IrO2 (#136) / SevenNet-0 (machine-learned potential) / unit cell volume (Z = 2): 65.97 Å³
HfSnPtSe6 (#146) / r2SCAN+D3(BJ) / unit cell volume (hexagonal axes): 670.7 Å³ / number of formula units Z: 3
Mn3CoN (#115) / GGA-PBE / volume of the unit cell: 54.00 Å³ / number of formula units Z: 1
In3Ag5O4 (#12) / GGA-PBEsol / volume of the conventional unit cell (Z = 2): 442.2 Å³
AlB3N4 (#44) / GFN1-xTB (tight binding) (remark: doubtful: it relaxed to a cell whose proportions differ from the given one's by over 8%) / conventional cell volume (16 atoms): 184.8 Å³ / volume per atom: 11.55 Å³
TlIn2I3 (Cmcm) / r2SCAN+rVV10 / conventional cell volume: 883.9 Å³ / number of formula units Z: 4
Li7Cd5GaGe3O16 (#1) / r²SCAN / volume of the conventional unit cell: 385.6 Å³ / number of formula units Z: 1
corundum-type In2O3 / r2SCAN+rVV10 / cell volume (hexagonal axes, 30 atoms): 379.2 Å³